DFT results

RbLi2CrO4 in I-42m, spins alternating (001) planes / LDA+U (remark: doubtful: it includes the strain energy of another functional's geometry) / ΔE vs. ferromagnetic start -0.64 meV per Cr atom